{"compound": "AgCuI2", "space_group": "I-42d", "method": "the relaxation of a second structure type (r2SCAN+rVV10)", "calculated change of the functional's gap to the α-NaFeO2-type form [eV]": -1.11, "change of volume to the α-NaFeO2-type form [%]": -16.6}